First-principles data

| Formula | Symmetry | Method | Result |
|---|---|---|---|
| La₅S₆ | #12 | r2SCAN+rVV10 | resistivity times mean free path along worst axis 27.2 ×10⁻¹⁶ Ω m² |
| Zn₂PtZr | #63 | r2SCAN | resistivity times mean free path along worst axis 15.3 ×10⁻¹⁶ Ω m² |
| AlCuZr | #74 | r2SCAN | resistivity times mean free path along worst axis 18.3 ×10⁻¹⁶ Ω m²; spin polarisation of current -6 % |
| HfNb8 | C2/m | r2SCAN | resistivity times mean free path along worst axis 9.34 ×10⁻¹⁶ Ω m² |
| TcTaSi | #189 | r2SCAN | resistivity times mean free path along worst axis 20.0 ×10⁻¹⁶ Ω m² |
| Cr₄Ti₂C₃As₃ | #15 | r2SCAN | resistivity times mean free path along worst axis 60.0 ×10⁻¹⁶ Ω m² |
| BiY₄N₃ | #194 | r2SCAN | resistivity times mean free path along worst axis 82.8 ×10⁻¹⁶ Ω m² |
| Sc₆C₂AsS₃ | #12 | r2SCAN | resistivity times mean free path along worst axis 40.7 ×10⁻¹⁶ Ω m² |
| Cr₂Mo₅V₅ | #12 | r2SCAN | resistivity times mean free path along worst axis 12.6 ×10⁻¹⁶ Ω m² |
| La2Au3Ga | Imm2 | r2SCAN | resistivity times mean free path along worst axis 19.5 ×10⁻¹⁶ Ω m² |
| Ni3Rh2Pt3 | Immm | r2SCAN | resistivity times mean free path along worst axis 9.39 ×10⁻¹⁶ Ω m²; spin polarisation of current -5 % |
| HfPt | Pnma | r2SCAN | resistivity times mean free path along worst axis 19.5 ×10⁻¹⁶ Ω m² |
| AlRuMg | #107 | r2SCAN | resistivity times mean free path along worst axis 15.6 ×10⁻¹⁶ Ω m² |
| Ag₂LaBaSb₂ | #164 | r2SCAN+rVV10 | resistivity times mean free path along worst axis 176 ×10⁻¹⁶ Ω m² |
| AlNi₁₂B₅ | #71 | r2SCAN | resistivity times mean free path along worst axis 21.8 ×10⁻¹⁶ Ω m² |
| NiMn₃V₄ | #47 | r2SCAN | resistivity times mean free path along worst axis 12.8 ×10⁻¹⁶ Ω m²; spin polarisation of current -64 % |
| Zn₂IrHf₃ | #164 | r2SCAN | resistivity times mean free path along worst axis 21.9 ×10⁻¹⁶ Ω m² |
| Ru₅Mo | #8 | r2SCAN | resistivity times mean free path along worst axis 9.51 ×10⁻¹⁶ Ω m² |
| MgBaSi | #129 | r2SCAN | resistivity times mean free path along worst axis 274 ×10⁻¹⁶ Ω m² |
| Ni₅Hf | #191 | r2SCAN | resistivity times mean free path along worst axis 11.2 ×10⁻¹⁶ Ω m²; spin polarisation of current 2 % |
| La10Ge3P3 | P-62m | r2SCAN | resistivity times mean free path along worst axis 38.1 ×10⁻¹⁶ Ω m² |
| BaAg4Au8 | I4/mmm | r2SCAN | resistivity times mean free path along worst axis 21.4 ×10⁻¹⁶ Ω m² |
| InPd₃P | #1 | r2SCAN | resistivity times mean free path along worst axis 35.1 ×10⁻¹⁶ Ω m² |
| SrAg3In | Cm | r2SCAN | resistivity times mean free path along worst axis 27.7 ×10⁻¹⁶ Ω m² |